| Formula | Symmetry | Functional | Result |
|---|---|---|---|
| MnWPtNi | No. 47 | GGA-PBEsol | volume of the unit cell 51.55 Å³; number of atoms in the cell 4; volume per atom 12.89 Å³ |
| FeNi4Zn3 | No. 123 | MACE-MPA-0 (machine-learned potential) | volume of the unit cell 95.72 Å³; number of formula units Z 1 |
| CdGa4Sb4Se | No. 160 | r2SCAN+rVV10 | volume of the unit cell (hexagonal axes) 853.5 Å³; number of atoms in the cell 30; volume per atom 28.45 Å³ |
| antifluorite Mg2Sn | - | CHGNet 0.3.0 (machine-learned potential) | volume of the unit cell 316.3 Å³; number of formula units Z 4 |
| LaNi2P2 | I4/mmm | PET-OMat-S (machine-learned potential) | volume of the unit cell 155.7 Å³; number of formula units Z 2 |
| MgPb4S5 | Immm | LDA | volume of the unit cell (Z = 2) 471.3 Å³; volume per atom 23.57 Å³ |
| AgPdO2 | P2/m | r2SCAN+rVV10 | volume of the unit cell 103.6 Å³; number of atoms in the cell 8 |
| NiSbSn | R-3m | PET-OMat-S (machine-learned potential) | volume of the unit cell (hexagonal axes, 18 atoms) 382.9 Å³ |